DFT results

MgTe (R3m)
functional: DFT (r2SCAN)
remark: signs depend on the cell's orientation
second-order nonlinear coefficient d$_{33}$: 10.3 pm/V
second-order nonlinear coefficient d$_{31}$: -5.26 pm/V
second-order nonlinear coefficient d$_{22}$: 2.86 pm/V

K2Sn3Cl8 (C2/m)
functional: hybrid DFT (HSE06)
theoretical smallest direct band-gap energy E$_{g}$,dir: 3.83 eV
theoretical energy gap including spin-orbit interaction: 3.71 eV
theoretical minimum direct band gap with spin-orbit coupling: 3.78 eV

PrBr$_{3}$(10-10) [P6$_{3}$/m] on a CaMg$_{2}$N$_{2}$(0001) [P-3m1] substrate
functional: r2SCAN+rVV10
W$_{sep}$: 0.237 J/m²
closest atomic contact across the interface: 2.83 angstrom
dipole-induced potential shift at the interface: 0.393 eV

trimanganese silicide (#225)
functional: DFT (r2SCAN)
width of the photon-energy interval showing hyperbolic behaviour: 0.00 eV
CIE 1976 a,b chroma: 7
CIELAB L*: 73
a* (CIE 1976 L*a*b*): -2
CIELAB b*: -7
smallest principal plasma frequency ħω_p: 3.15 eV

Rb3CeAc3O8 (R-3m)
functional: DFT (r2SCAN)
electric field gradient (EFG) V$_{zz}$ at rubidium nuclei: -6.97 ×10²¹ V/m²
EFG asymmetry parameter η at the Rb site: 0.04
magnitude of e²qQ/h at the Rb site: 22.5 MHz
Rb NQR frequency ν$_{NQR}$ (highest line): 11.3 MHz
electric field gradient (EFG) V$_{zz}$ at cerium nuclei: 23.7 ×10²¹ V/m²
EFG asymmetry parameter η at the Ce site: 0.00

AuO$_{8}$PtS$_{2}$ (#12)
functional: hybrid DFT (HSE06)
theoretical bandgap: 1.72 eV

Ba$_{2}$La$_{2}$O$_{5}$ (#14)
functional: DFT-PBEsol
remark: doubtful
CBM effective mass: 0.93 m_0

CdHgS$_{2}$ (#160)
functional: hybrid DFT (HSE06)
theoretical smallest direct band-gap energy E$_{g}$,dir: 1.12 eV
theoretical energy gap including spin-orbit interaction: 1.10 eV
theoretical minimum direct band gap with spin-orbit coupling: 1.10 eV

BaF$_{5}$Mo (#19)
functional: r2SCAN+U
average Bader volume per Ba atom: 23.4 Å3
average Bader volume per Mo atom: 12.4 Å3
average Bader volume per F atom: 13.6 Å3

Br$_{6}$CsV (#12)
functional: rev-vdW-DF2
frequency of the lowest Γ-point optical mode (negative values denote imaginary frequencies): 27.49 cm⁻¹

Cd$_{4}$SSe$_{2}$Te (#115)
functional: WC
frequency of the lowest Γ-point optical mode (negative values denote imaginary frequencies): 26.55 cm⁻¹

La2RhSi2 (C2/m)
functional: DFT (r2SCAN)
elastic tensor component C$_{11}$: 91.7 GPa
elastic tensor component C$_{12}$: 61.6 GPa
elastic tensor component C$_{13}$: 43.0 GPa
elastic tensor component C$_{22}$: 149 GPa
elastic tensor component C$_{23}$: 42.5 GPa
elastic tensor component C$_{33}$: 149 GPa

palladium tetrachloride (#15)
functional: r2SCAN+rVV10 shifted to the HSE06 gap
static refractive index n(0): 2.66
high-frequency dielectric constant: 7.07
refractive index at 589 nm: 3.72
double refraction at long wavelengths: 0.212
birefringence at a wavelength of 589 nm: 0.751
E$_{onset}$ (direct absorption, α = 1/μm): 1.92 eV

CuTi2N3 (R-3m)
functional: DFT (r2SCAN)
heat of formation: -1.25 eV/atom

MgRh$_{2}$Sb (#139)
functional: DFT (r2SCAN)
heat of formation: -0.56 eV/atom

MgRbTe$_{3}$Y (#63)
functional: r2SCAN+rVV10 shifted to the HSE06 gap
refractive index for 589 nm light polarised parallel to the a-axis: 2.77
n$_{b}$(589 nm): 2.53
index of refraction along c at a wavelength of 589 nm: 2.69